{"formula": "Pt₅GeSb", "sg": "P4/mmm", "xc": "r2SCAN", "interband part of Im ε(ω) at a photon energy of 3 eV": 15, "interband part of Im ε(ω) at a photon energy of 5 eV": 7.4}
{"formula": "Au₄In₃Sb", "sg": "Pmm2", "xc": "r2SCAN", "450 nm reflectance [%]": 77, "550 nm reflectance [%]": 80, "633 nm reflectance [%]": 80, "650 nm reflectance [%]": 80}
{"formula": "Sr3SiO5", "sg": "P4/ncc", "case": "holes", "xc": "HSE06+SOC", "Seebeck coefficient at 900 K and a carrier concentration of 1e+18 cm⁻³ [uV/K]": 867, "Seebeck coefficient at 900 K and a carrier concentration of 1e+19 cm⁻³ [uV/K]": 669, "Seebeck coefficient at 900 K and a carrier concentration of 1e+20 cm⁻³ [uV/K]": 470, "Seebeck coefficient at 900 K and a carrier concentration of 1e+21 cm⁻³ [uV/K]": 271}
{"formula": "MgTa₄Ir₅", "sg": "P4/mmm", "xc": "r2SCAN", "unscreened Drude plasma frequency ħω_p [eV]": 6.38, "lowest principal unscreened plasma frequency [eV]": 5.85, "lowest-energy plasmon [eV]": 15.22, "solar energy absorption of an opaque layer [%]": 40, "VLT (10 nm film) [%]": 20, "width of the hyperbolic region [eV]": 0.00}
{"formula": "BaAu₅Ga₂", "sg": "Immm", "xc": "r2SCAN", "width of the hyperbolic region [eV]": 0.00, "avg. Im ε_inter for λ from 800 to 2500 nm": 37}
{"formula": "Ti3Te", "sg": "P1", "case": "Se substituting for Te, 1 in 8", "xc": "HSE06", "substitution energy E_sub [eV]": -0.98}
{"formula": "alpha-vanadium pentoxide", "case": "ion: O, by: vacancy, directions: 1", "xc": "a search for hops corrected in HSE06 (with a learned potential, which alone relaxed some or all structures)", "remark": "here with no correction for the supercell's size", "HSE06 migration energy for vacancy-mediated O diffusion along the most favorable pathway [eV]": 1.54}
{"formula": "Hf3WN6", "sg": "Ia-3", "xc": "r2SCAN", "average volume per atom [Å³/atom]": 12.2}